Calculated properties

Compound & Symmetry & Functional & Result \\
\hline
KAg$_{3}$Te$_{2}$ & C2/m & r2SCAN+rVV10 & unit cell volume (Z = 4) 649.9 Å³ \\
CuSi$_{2}$P$_{3}$ & Cc & r²SCAN & unit cell volume 427.9 Å³; number of formula units Z 4; volume per atom 17.83 Å³ \\
CsCuO & Cmcm & GGA-PBEsol & cell volume 305.4 Å³; number of formula units Z 4 \\
hexagonal Na3P & P63/mmc & MACE-MPA-0 (machine-learned potential) & unit-cell volume (Z = 2) 187.8 Å³; volume per atom 23.47 Å³ \\
C$_{13}$H$_{17}$NOS & P-1 & r2SCAN+rVV10 & cell volume 587.4 Å³; number of atoms in the cell 66 \\
Au$_{2}$Ag$_{2}$Ga & P4/mbm & SG4 & unit cell volume 178.8 Å³; number of formula units Z 2; volume per atom 17.88 Å³ \\
B5P2AsSb2 & C2 & r²SCAN & unit cell volume 287.3 Å³; number of formula units Z 2 \\
Cs$_{3}$PtGe$_{4}$ & P4$_{2}$/mcm & r2SCAN+rVV10 & unit cell volume (Z = 2) 622.2 Å³ \\
C15 ScCo$_{2}$ & - & MACE-MPA-0 (a learned potential that was trained on PBE), at its own relaxed structure and not DFT's & cell volume (24 atoms) 327.6 Å³ \\
GeSn$_{6}$C & P3m1 & LDA & conventional cell volume (8 atoms) 214.4 Å³; volume per atom 26.80 Å³ \\
BeHgPbSe$_{4}$ & I-4 & GGA-PBEsol & volume of the unit cell (Z = 2) 366.1 Å³; volume per atom 26.15 Å³ \\
BaSrTe$_{2}$ & R3m & r2SCAN+D4 & unit-cell volume (hexagonal axes) 484.8 Å³; number of atoms in the cell 12 \\
AgSb$_{2}$O$_{6}$ & Imma & r²SCAN & volume of the conventional unit cell (Z = 4) 535.7 Å³ \\
CuMn$_{2}$S$_{3}$ & Cmc2$_{1}$ & r²SCAN & conventional cell volume (Z = 4) 473.5 Å³; volume per atom 19.73 Å³ \\
IrRh$_{4}$In$_{5}$ & P4/mmm & r²SCAN & volume of the unit cell (Z = 1) 165.1 Å³ \\
LaScAsTe & R3m & vdW-DF-C09 & unit cell volume (hexagonal axes) 317.2 Å³; number of atoms in the cell 12 \\